DFT results

crystal & space group & system & method & remark & largest local spin magnetic moment μ$_{spin}$ [μB] & observed \\
\hline
ZrVBr$_6$ & P-31m & at 3 GPa & HISS & - & 2.583 & - \\
NaFeAlH$_6$ & P312 & neutral F in an interstitial position, 72-atom cell & DFT-LDA & doubtful: the cell's symmetry or starting geometry may have kept it from a lower structure & 0.191 & - \\
Ag$_2$FeSnS$_4$ & Pmn2$_1$ & - & r2SCAN meta-GGA & not the ground state & 3.326 & - \\
CoSO$_4$ & Pnma & - & r²SCAN+rVV10 & not the ground state & 2.644 & ordered moment = 3.2 μB (β, powder, for Co, non-collinear antiferromagnetic state, low temperature, neutron diffraction) \\
TiVPtS$_6$ & Cm & - & vdW-DF-cx & - & 1.027 & - \\
Mo4ReS9Te & Cm & -2.4% biaxial strain in the (001) plane & HSE03 & - & 0.531 & - \\
Cu2MnGeSe3Te & Cm & - & HSEsol & - & 4.511 & - \\
CdMnSSe & Pmm2 & spins alternating (010) planes & SCAN+rVV10 & - & 4.300 & - \\
Co$_5$Mn$_2$ & C2/m & on the lattice of Co5Pd2 & DFT (PBEsol) & doubtful & 2.418 & - \\
GdAsO$_4$ & I4$_1$/amd & - & PBE0 & - & 6.948 & - \\
CaIrO$_3$ & R-3 & (0001) surface, 9.7 Å film & r2SCAN meta-GGA & - & 0.512 & - \\
lanthanum iron garnet (La$_3$Fe$_5$O$_{12}$) & - & - & r²SCAN+rVV10 & - & 4.146 & - \\
Rb$_2$AgVSe$_4$ & Fddd & (100) surface, 7.4 Å film & r2SCAN meta-GGA & - & 2.139 & - \\
Nb2RuIrO8 & Imm2 & +0.5% biaxial strain in the (001) plane & HSE06 hybrid DFT & - & 0.809 & - \\
MnO & Cmc21 & -3% biaxial strain in the (001) plane & TASK & - & 4.467 & unstrained MnO (Fm-3m): ordered moment = 4.892 μB (for Mn, bulk) \\
CoAl$_2$SO$_8$ & Cmmm & - & HSE12s & - & 1.122 & - \\